Sc₂Mg₂Co (space group I4/mmm, #139) was studied in r²SCAN, where its unit-cell volume (Z = 2) equals 201.9 Å³.